Task: estimate the r2SCAN result for YMnSi2 [Cmcm].
Answer: elastic stiffness constant C44 91.1 GPa, elastic stiffness constant C55 101 GPa and elastic stiffness constant C66 90.4 GPa

Q: What does r²SCAN with HSE06 band edges give for ordered BeSe0.5S0.5 [I-42d]?
A: The p-type pinning level above the valence band edge is -0.42 eV and the n-type doping limit below the CBM is 0.26 eV.

Task: estimate the LDA result for ordered AgAlSe0.5S1.5 [C2] (remark: doubtful).
Answer: m_h* (harmonic average over directions) 0.580 m_0

Q: What does r²SCAN+rVV10 give for rubidium thallium iodide (RbTl3I4) [Cmmm]?
A: The formation enthalpy is -0.95 eV/atom.